DFT results

Formula	Space group	Case	Theory	Remark	Result
L10 HgPt	-	(110) slab, 12.6-Å-thick slab	r2SCAN	doubtful	DOS near EF (about ±0.2 eV) 0.337 states/eV per atom
Mo₂NbTa	Cmm2	(010) slab, 9.2-Å-thick slab	BEEF-vdW	-	DOS near EF (about ±0.2 eV) 0.883 states/eV per atom
BiIn	P4/nmm	(100) slab, 7.3-Å-thick slab	LDA	doubtful	DOS near EF (about ±0.2 eV) 0.550 states/eV per atom
CdTa₂	I4/mmm	-	vdW-DF	-	DOS near EF (about ±0.2 eV) 1.194 states/eV per atom; average electron speed at the Fermi level 3.129 10⁵ m/s